Computed values

DFT-HSE06 predicts that L-Mg2NF(001) (top layer Mg, then NF, from the bulk band edges) has a surface ionization energy of 4.7 eV.
HISS gives a (001)-oriented surface of monoclinic sodium aluminum selenide (NaAlSe2) (space group C2/m) (11.3 Å thick) a surface ionization energy of 7.2 eV.
DFT-HSE06 gives a (011)-oriented surface of orthorhombic barium aluminum phosphide (Ba3Al2P4) (space group Pnma) (top layer Ba, then P, from the bulk band edges) a surface ionization energy of 3.1 eV.
DFT-HSE06 gives a (110)-oriented surface of orthorhombic calcium tin arsenide (Ca5Sn2As6) (space group Pbam) (top layer Ca, then As, Ca and SnAs2, from the bulk band edges) a surface ionization energy of 2.3 eV.
DFT-r2SCAN predicts that tetragonal HgCuAgSiS4(112) (space group I-4) (top layer S, then AgCuHgSi, from the bulk band edges) has a surface ionization energy of 6.5 eV.
r2SCAN+rVV10 predicts that the (110) surface of BaSr3S4 (space group P4/mmm) (ending in BaSr3S4 over BaSr3S4, from the bulk band edges) has a surface ionization energy of 4.7 eV.
DFT-PBEsol gives a (010)-oriented surface of monoclinic thallium zirconium selenide (Tl2ZrSe3) (space group P21/m) (6.0 Å thick) a surface ionization energy of 5.4 eV.
r2SCAN+rVV10 predicts that triclinic BiGe3Te6(001) (space group P-1) has a surface ionization energy of 5.0 eV.
DFT-HSE06 gives orthorhombic YBO2Te(120) (space group Cmc21) (top layer Te (out of YTe), then O, B, Y (out of YTe) and O, from the bulk band edges) a surface ionization energy of 5.6 eV.
DFT-HSE06 gives orthorhombic Sr6FeC2N7(010) (space group P21212) (top layer half a plane of N, then C, N, Sr, Sr, SrN, FeN, SrN, Sr, Sr, N, C, 2 N and C, from the bulk band edges) a surface ionization energy of 3.0 eV.
DFT-HSE06 predicts that the (100) surface of Sn2GeSi (space group Ama2) (8.5 Å film, hydrogen-capped) has a surface ionization energy of 4.8 eV.
DFT (LDA) predicts that a (11-20)-oriented surface of rhombohedral calcium zirconium phosphide (CaZrP2) (space group R3m) (5.7 Å thick) has a surface ionization energy of 4.3 eV.
DFT-r2SCAN predicts that the (111) surface of Cs2RbScF6 (space group Fm-3m) has a surface ionization energy of 6.2 eV.
DFT-r2SCAN predicts that a (100)-oriented surface of monoclinic strontium cobalt ruthenium oxide (SrCoRuO5) (space group C2/c) has a surface ionization energy of 5.2 eV.
DFT-HSE06 predicts that a (10-2)-oriented surface of monoclinic bismuth scandium selenide (BiScSe3) (space group P21/m) (top layer Se, then BiSe, Sc and Se, from the bulk band edges) has a surface ionization energy of 5.8 eV.
r2SCAN+rVV10 predicts that monoclinic In2Ag2Te3S(20-1) (space group C2) (top layer Te, then In, from the bulk band edges) has a surface ionization energy of 5.3 eV.
r2SCAN+rVV10 predicts that a (0001)-oriented surface of trigonal SrCa2Bi2 intermetallic (space group P-3m1) (top layer Ca, then Bi, from the bulk band edges) has a surface ionization energy of 3.1 eV.
DFT-HSE06 gives the (110) surface of C3H6MnN4O4 (space group Pca21) (ending in H over H3O, from the bulk band edges) a surface ionization energy of 6.7 eV.
DFT-HSE06 gives monoclinic HgCu2SiTe2Se2(001) (space group C2) (top layer half a plane of Hg, then Te, from the bulk band edges) a surface ionization energy of 5.0 eV.
PBEsol+D3(BJ) predicts that an atomically thin sheet of monoclinic In2TeSe (space group Cm) (4-layer stack) (remark: doubtful) has a surface ionization energy of 5.1 eV.
DFT-r2SCAN predicts that the (010) surface of NbAsO4 (space group Pnna) has a surface ionization energy of 6.9 eV.
DFT-HSE06 predicts that orthorhombic magnesium tetraborate(110) (space group Cmcm) (top layer BO, then 3 O, from the bulk band edges) has a surface ionization energy of 7.9 eV.
DFT-HSE06 predicts that the (010) surface of SrMg2Ga2N4 (space group Cm) (ending in SrMg2Ga2N4 over SrMg2Ga2N4, from the bulk band edges) has a surface ionization energy of 4.9 eV.
DFT-r2SCAN gives a (100)-oriented surface of orthorhombic magnesium cadmium mercury telluride (Mg2Cd2HgTe5) (space group Imm2) (9.2 Å thick) a surface ionization energy of 5.7 eV.
r2SCAN+rVV10 predicts that the (210) surface of In3GaSb4 (space group P-43m) (ending in Sb over InGa, from the bulk band edges) has a surface ionization energy of 4.6 eV.
DFT-HSE06 predicts that a (105)-oriented surface of orthorhombic strontium tin telluride (SrSn4Te5) (space group Immm) (top layer SrSn4Te5, then SrSn4Te5, from the bulk band edges) has a surface ionization energy of 4.0 eV.
DFT-HSE06 predicts that a (11-20)-oriented surface of rhombohedral yttrium molybdenum oxide (Y6MoO12) (space group R-3) (top layer Y, then O, from the bulk band edges) has a surface ionization energy of 4.9 eV.
r2SCAN+rVV10 gives the (101) surface of AgSb2F12 (space group P-1) (ending in 2 F over F, from the bulk band edges) a surface ionization energy of 9.9 eV.
r2SCAN+rVV10 gives a (010)-oriented surface of orthorhombic strontium zirconium telluride (Sr2ZrTe4) (space group Pbam) (top layer Sr, then Te, from the bulk band edges) a surface ionization energy of 4.7 eV.
DFT-r2SCAN gives a (10-2)-oriented surface of monoclinic lanthanum niobium oxide (LaNb3O9) (space group P21/m) (top layer 2 O, then 2 O and LaO, from the bulk band edges) a surface ionization energy of 7.7 eV.
HLE16 predicts that a (100)-oriented surface of orthorhombic ScTaCo2Bi2 intermetallic (space group Pmn21) (6.4 Å thick) has a surface ionization energy of 4.4 eV.
DFT (LDA) predicts that an atomically thin sheet of monoclinic hafnium zirconium titanium sulfide (Hf2ZrTi2S10) (space group C2/m) (2-layer stack) has a surface ionization energy of 6.3 eV.